DFT results

orthorhombic LaScO₃ by r2SCAN+rVV10 → cell volume V 264.2 Å³, number of formula units Z 4
CaPd₆Bi intermetallic (space group Fm3̄m) by r2SCAN → cell volume V (Z = 4) 544.0 Å³
cesium iron aluminum fluoride (CsFeAlF₆) (space group Imma) by PBE+U → cell volume V (Z = 4) 557.6 Å³
Hg₃ZnS₃Te (space group R3m) by PBEsol → cell volume V (hexagonal axes) 618.2 Å³, number of formula units Z 3
Ca2AgAu4Si3 (space group P-4m2) by r2SCAN → cell volume V (Z = 1) 196.9 Å³, volume per atom 19.69 Å³
NaAg₅In intermetallic (space group I4̄m2) by r2SCAN → cell volume V 277.8 Å³, number of formula units Z 2
Ti₂PtAl₃ intermetallic (space group P3m1) by SevenNet-0 (machine-learned potential) → cell volume V 99.07 Å³, number of atoms in the cell 6, volume per atom 16.51 Å³
WMoN (space group P2/m) by WC → cell volume V (6 atoms) 71.93 Å³
cesium lithium arsenide (CsLi₂As) (space group R3̄m) by vdW-DF2 → cell volume V (hexagonal axes, Z = 3) 348.6 Å³
titanium aluminum carbide (Ti₂AlC) (space group R3m) by MS2 → cell volume V (hexagonal axes) 165.9 Å³, number of formula units Z 3
Sr2Fe2Sn2N (space group C2/m) by r2SCAN → cell volume V 313.5 Å³, number of atoms in the cell 14
copper phosphide (CuP₂) (space group P2₁/c) by PBEsol → cell volume V 187.1 Å³, number of formula units Z 4
hafnium tungsten oxide (HfWO₅) (space group Pm) by PET-OMAD-S (machine-learned potential) → cell volume V (Z = 1) 95.34 Å³, volume per atom 13.62 Å³
Ti2Pt2AlAs (space group Pmn21) by PET-OMAD-S (machine-learned potential) → cell volume V (Z = 2) 184.9 Å³, volume per atom 15.41 Å³
strontium rhodium oxide (Sr₂RhO₃) (space group Immm) by r2SCAN+rVV10 → cell volume V 177.8 Å³, number of atoms in the cell 12, volume per atom 14.82 Å³
potassium lanthanum neptunium oxide (K₂LaNpO₆) (space group I4/m) by r2SCAN → cell volume V 333.4 Å³, number of formula units Z 2, volume per atom 16.67 Å³
FeCo₈Se₃S₅ (space group I4mm) by PET-OMat-S (machine-learned potential) → cell volume V (Z = 2) 505.8 Å³
silver gold bismuth oxide (AgAu₂BiO) (space group P1̄) by r2SCAN+rVV10 → cell volume V 1458 Å³, number of formula units Z 16
MgP4 (space group P21/c) by PBE → cell volume V (10 atoms) 199.9 Å³, volume per atom 19.99 Å³
NbCu₄ intermetallic (space group I4/m) by HSE06 → cell volume V 130.9 Å³, number of formula units Z 2
HfTaNb₂Ni₄Si₈ (space group I4mm) by PBEsol → cell volume V 439.2 Å³, number of atoms in the cell 32
L12 PdAu₃ by PET-OMat-S (machine-learned potential) → cell volume V 68.81 Å³, number of atoms in the cell 4
Li₂Al₂SiO₆ (space group C222) by HSE06 → cell volume V 274.1 Å³, number of formula units Z 2
BiMnO(PO4) (space group P-1) by r2SCAN+U → cell volume V 210.6 Å³, number of atoms in the cell 16, volume per atom 13.16 Å³
LiPtSn intermetallic (space group P6₃/mmc) by r2SCAN → cell volume V 104.3 Å³, number of formula units Z 2, volume per atom 17.39 Å³
cesium thallium molybdenum fluoride (CsTlMo₂F₆) (space group C2) by r2SCAN+U → cell volume V (20 atoms) 384.8 Å³
CoPt2Ni2 (space group I4mm) by EAM (force field) → cell volume V (10 atoms) 122.5 Å³
Te (space group Pm3̄m) by LDA → cell volume V 30.41 Å³, number of atoms in the cell 1, volume per atom 30.41 Å³
Heusler MnCo2Si (space group Fm-3m) by r2SCAN → cell volume V (16 atoms) 175.7 Å³
copper magnesium oxide (Cu₂MgO₄) (space group I4₁/a) by r2SCAN → cell volume V (Z = 4) 268.5 Å³, volume per atom 9.590 Å³
SrRhCu2 (space group R3m) by r2SCAN → cell volume V (hexagonal axes) 243.2 Å³, number of atoms in the cell 12, volume per atom 20.27 Å³
F (space group C2/m) by HSE06+D3 → cell volume V 64.12 Å³, number of atoms in the cell 4